Computed values

| Compound | Symmetry | Method | Remark | Result |
|---|---|---|---|---|
| hafnium tantalum oxide glass (Hf₀.₆₁Ta₀.₃₉O₂.₁₉₅) | - | r²SCAN+rVV10 | a learned potential made the glass | mass density 8.853 g cm⁻³; Young's modulus 128.943 GPa; mean cation coordination number 6.247; average distance between bonded atoms 2.065 Å; energy of formation -3.437 eV per atom |
| Ba₂AuAs | Fm3̄m | DFT (r2SCAN) | - | ρ 7.136 g cm⁻³; average distance from each atom to its closest neighbor 3.457 Å; a-axis length 7.983 Å; mean distance d_avg of the 8 nearest atoms from the As site 3.457 Å |
| Ir₂Si₃S₃ | R3̄ | r²SCAN+rVV10 | - | ρ 6.93 g cm⁻³; decomposition energy ΔEd (compound minus competing phases) -1 meV/atom; cohesive energy per atom 5.59 eV per atom |
| Rb₄LiInSn₃ | Cc | DFT (r2SCAN) | - | ρ 3.73 g cm⁻³; decomposition energy ΔEd (compound minus competing phases) -15 meV/atom; cohesive energy per atom 2.20 eV per atom |
| TaRh₄Zn₂ | Cmmm | DFT (r2SCAN) | - | ρ 12.18 g cm⁻³; decomposition energy ΔEd (compound minus competing phases) 115 meV/atom; cohesive energy per atom 5.17 eV per atom; total DOS at the Fermi energy 0.42 per eV per atom |